DFT results

the learned potential PET-MAD, at its own relaxed structure and not DFT's predicts that RbPd$_3$Pb$_2$ (P6/mmm) has an atomic volume predicted by a machine-learning interatomic potential of 23.84 Å³/atom, a ML-potential formation energy E$_{form}$ of -0.256 eV atom⁻¹ and an energy above competing phases from a machine-learned potential of 83 meV atom⁻¹.